DFT results

We ran r2SCAN on LiNaBrCl [R3m] and found that its magnetic moment is 0.00 μB per atom.